Calculated properties

Within r2SCAN meta-GGA, AlPd₂Sr₂ (C2/c, no. 15) is found to have a real part of the relative permittivity at 633 nm of -8.6 and an optical dielectric constant (imaginary part, 633 nm) of 12.

Within rVV10, C₁₀H₂I₂O₂S₂ (P2₁/c, no. 14) (under 4.5 GPa) is found to have a hole effective mass (harmonic mean over directions) of 2.289 m_0.

Pt₂Sc₃ (R3̄, no. 148) was studied in r2SCAN meta-GGA, where its nearest-neighbour Sc–Pt distance equals 2.69 Å.

Within a dielectric-dependent hybrid + SOC, NaSb₀.₂₅Ta₀.₇₅O₃/Sr₀.₅Ba₀.₅TiO₃ (substrate: Sr₀.₅Pb₀.₅TiO₃(001)) is found to have a valence band offset of the first layer with respect to the second layer of -0.707 eV, a computed E_g(first layer) of 4.64 eV and a computed E_g(second layer) of 3.29 eV.